DFT results

Within r2SCAN+rVV10 with HSE06 band edges, As on Ge's site in GeSe2 [Fdd2] (site 16b at 0.12 0.14 -0.02) is found to have a luminescence band width at 300 K for capture of a hole by the defect with charge 0 of 0.40 eV.
Ac(111)/Co2AlSi2(0001) was studied in r2SCAN+rVV10, where its work per unit area to separate the interface into two free surfaces equals 3.46 J m⁻², its shortest nearest-neighbor distance across the interface equals 3.04 angstrom and its work function of Ac minus that of Co2AlSi2 equals -1.98 eV.
LaTaO4 [I41/a] (+2.4% biaxial strain in the (001) plane) was studied in hybrid DFT (HSE06), where its computed lowest direct band-gap energy E_dir equals 6.399 eV, its strain energy equals 12.04 meV/atom and its mean in-plane stress (negative in compression) equals 5.405 GPa.
the D03 FeCo3(110) surface (FeCo3 termination above FeCo3) was studied in DFT (r2SCAN), where its azimuthally averaged tensile surface stress equals 2.5 N/m.